First-principles data

With WC, we obtain for trigonal Fe2In3 [P-3m1] (ε_biax = -1% in the (0001) plane) a magnetic moment per atom of 0.88 μB/atom.
With r2SCAN+rVV10, we obtain for amorphous 37La2O3-63TiO2 (mol%) (remark: a learned potential made the glass) a density ρ of 5.339 g/cc, a Young's modulus of 90.972 GPa, an average cation CN of 6.419, an average distance between bonded atoms of 2.277 Å and an energy of formation of -3.608 eV per atom.